Calculated properties

At the DFT (PBE) level, PdFeMg (Imma, no. 74) (remark: another spin order may be lower) shows a net moment of 2.77 μB/formula unit.